We ran DFT (r2SCAN) on Dy2O2(CN2) [P-3m1] and found that its mean vibrational wavenumber of the Dy sublattice is 146 cm^-1, its mean vibrational wavenumber of the C sublattice is 856 cm^-1, its mean vibrational wavenumber of the O sublattice is 453 cm^-1 and its mean vibrational wavenumber of the N sublattice is 558 cm^-1.

When CaGaF5 [C2/c] is calculated with DFT (r2SCAN), the mean vibrational wavenumber of the Ca sublattice is 233 cm^-1, the mean vibrational wavenumber of the Ga sublattice is 264 cm^-1 and the mean vibrational wavenumber of the F sublattice is 293 cm^-1.

When alpha-K2Te2 is calculated with r²SCAN+rVV10, the mean vibrational wavenumber of the K sublattice is 106 cm^-1 and the mean vibrational wavenumber of the Te sublattice is 73 cm^-1.

When Fe5O8 [C2/m] is calculated with r²SCAN+U, the mean vibrational wavenumber of the Fe sublattice is 254 cm^-1 and the mean vibrational wavenumber of the O sublattice is 433 cm^-1.

We ran r²SCAN+rVV10 on SiAsS [P-1] and found that its mean vibrational wavenumber of the Si sublattice is 359 cm^-1, its mean vibrational wavenumber of the As sublattice is 165 cm^-1 and its mean vibrational wavenumber of the S sublattice is 252 cm^-1.

When Y3AgGeS7 [P6_3] is calculated with DFT (r2SCAN), the mean vibrational wavenumber of the Ag sublattice is 109 cm^-1, the mean vibrational wavenumber of the Y sublattice is 127 cm^-1, the mean vibrational wavenumber of the Ge sublattice is 214 cm^-1 and the mean vibrational wavenumber of the S sublattice is 243 cm^-1.

We ran DFT (r2SCAN) on Gd3CdAlS7 [P6_3] and found that its mean vibrational wavenumber of the Gd sublattice is 95 cm^-1, its mean vibrational wavenumber of the Cd sublattice is 107 cm^-1, its mean vibrational wavenumber of the Al sublattice is 331 cm^-1 and its mean vibrational wavenumber of the S sublattice is 234 cm^-1.

We ran DFT (r2SCAN) on spinel Y2MgS4 and found that its mean vibrational wavenumber of the Y sublattice is 149 cm^-1, its mean vibrational wavenumber of the Mg sublattice is 229 cm^-1 and its mean vibrational wavenumber of the S sublattice is 229 cm^-1.